Computed values

1. Pr4AgTe3 [Cmmm, No. 65]: r2SCAN+rVV10 free path beyond which half of the heat is carried at 300 K by the Boltzmann equation in r2SCAN 32.8 nm, share of the heat-carrying phonons' scattering that is by four-phonon collisions at 300 K by the Boltzmann equation in r2SCAN 11.9 %
2. W5N6 [P63/mcm]: r2SCAN+rVV10 free path beyond which half of the heat is carried at 300 K by the Boltzmann equation in r2SCAN 123.2 nm, share of the heat-carrying phonons' scattering that is by four-phonon collisions at 300 K by the Boltzmann equation in r2SCAN 6.3 %